DFT results

## MgCdCo$_{4}$O$_{8}$ (magnesium cadmium cobalt oxide) [F$\bar{4}$3m]
DFT (PBE) results
cell volume: 574.6 Å³
number of formula units Z: 4

## Y$_{2}$Ir$_{4}$Ge$_{3}$Si [P$\bar{4}$m2]
r2SCAN meta-GGA results
cell volume: 174.6 Å³
number of formula units Z: 1

## CdZnSSe [R3m]
DFT (PBEsol) results
cell volume (hexagonal axes): 562.8 Å³
number of formula units Z: 6

## In$_{2}$AsSb [P3m1]
SevenNet-0 (machine-learned potential) results
cell volume: 132.1 Å³
number of formula units Z: 1

## AcBiTe$_{4}$ (actinium bismuth telluride) [P4/nmm]
r2SCAN+rVV10 results
cell volume: 397.4 Å³
number of atoms in the cell: 12

## intermetallic CaTl$_{2}$Pb$_{2}$ [C2/m]
r2SCAN+rVV10 results
cell volume (Z = 2): 290.3 Å³

## Al$_{5}$As$_{4}$Sb [I$\bar{4}$]
DFT (PBEsol) results
cell volume: 481.6 Å³
number of formula units Z: 2
volume per atom: 24.08 Å³

## CuZrF$_{6}$ (copper(II) hexafluorozirconate) [I4/m]
DFT (PBEsol) results
cell volume: 252.1 Å³
number of atoms in the cell: 16

## CaCl$_{2}$ (calcium chloride) [Fm$\bar{3}$m]
PBE+D3(BJ) results
cell volume: 294.9 Å³
number of atoms in the cell: 12

## AlGa$_{3}$Sn$_{4}$S$_{4}$ (aluminum gallium tin sulfide) [Pm]
rVV10 results
remark: doubtful: the cell's symmetry or starting geometry may have kept it from a lower structure
cell volume: 308.6 Å³
number of atoms in the cell: 12

## Ba$_{2}$CuMgMn$_{2}$F$_{14}$ [P$\bar{1}$]
r2SCAN+U results
cell volume (40 atoms): 527.6 Å³

## SrAg2P2 [I4/mmm]
r2SCAN meta-GGA results
cell volume (Z = 2): 201.4 Å³

## intermetallic AgAl [Pnma]
vdW-DF results
cell volume: 150.8 Å³
number of atoms in the cell: 8
volume per atom: 18.85 Å³

## K$_{2}$PtC$_{2}$ (potassium platinum carbide) [P$\bar{3}$m1]
DFT (PBE) results
cell volume (Z = 1): 122.9 Å³
volume per atom: 24.58 Å³

## La2Hf2Ta2N5 [R-3m]
r2SCAN meta-GGA results
cell volume (hexagonal axes, 33 atoms): 462.3 Å³

## CsTaOCl$_{4}$ [C2]
r2SCAN+D3(BJ)-ATM results
cell volume: 366.4 Å³
number of formula units Z: 2

## 3R-indium monoselenide
MACE-MPA-0+D3(BJ) (machine-learned potential) results
cell volume (hexagonal axes, 12 atoms): 362.2 Å³

## Sr$_{3}$YSbTe$_{3}$ [P4/mmm]
r2SCAN+rVV10 results
cell volume: 278.9 Å³
number of formula units Z: 1

## Cd4S3Se [Pmmm]
r2SCAN meta-GGA results
cell volume (8 atoms): 168.2 Å³

## Zn2SiO4-III [Pnma]
r2SCAN meta-GGA results
cell volume: 346.4 Å³
number of atoms in the cell: 28

## marcasite-type RuP2 [Pnnm]
PET-MAD-S 1.6+D3(BJ) (machine-learned potential) results
cell volume (Z = 2): 86.03 Å³
volume per atom: 14.34 Å³

## RbLiCl$_{2}$ (rubidium lithium chloride) [C2/c]
PBE0 results
cell volume (32 atoms): 905.3 Å³

## magnesium aluminate spinel [Fd$\bar{3}$m]
PET-OMATPES (a learned potential that was trained on r2SCAN), at its own relaxed structure and not DFT's results
cell volume: 527.5 Å³
number of formula units Z: 8

## intermetallic Cr$_{5}$CoGa$_{3}$ [P4/nmm]
r2SCAN meta-GGA results
cell volume (Z = 2): 238.1 Å³